Computed values

* Li1 O4 Sc1 Ti1 (Imma): r2SCAN Ti–O nearest-neighbor distance 1.95 angstrom, Li–O nearest-neighbor distance 1.97 angstrom, Sc–O nearest-neighbor distance 2.09 angstrom
* O12 Pu3 Rb5 (P-62m): r²SCAN+U Pu–O nearest-neighbor distance 1.85 angstrom, Rb–O nearest-neighbor distance 2.87 angstrom
* Ag4 Mg1 P2 (R-3m): r2SCAN Ag–P nearest-neighbor distance 2.58 angstrom, Mg–P nearest-neighbor distance 2.96 angstrom
* Ba2 Hf1 N4 Pu1 (P4mm): r2SCAN Hf–N nearest-neighbor distance 1.98 angstrom, Pu–N nearest-neighbor distance 2.11 angstrom, Ba–N nearest-neighbor distance 2.64 angstrom
* Zn3BeS4 (P-43m): r2SCAN Be–S nearest-neighbor distance 2.15 angstrom, Zn–S nearest-neighbor distance 2.32 angstrom
* Ca1 P2 Pt8 (C2/m): r2SCAN Pt–P nearest-neighbor distance 2.23 angstrom, Ca–Pt nearest-neighbor distance 3.09 angstrom
* Cd1 Cl6 Sn2 (C2/m): r²SCAN+rVV10 Cd–Cl nearest-neighbor distance 2.63 angstrom, Sn–Cl nearest-neighbor distance 2.65 angstrom
* Li2CuUS4 (P2/m): r2SCAN Cu–S nearest-neighbor distance 2.36 angstrom, Li–S nearest-neighbor distance 2.49 angstrom, U–S nearest-neighbor distance 2.53 angstrom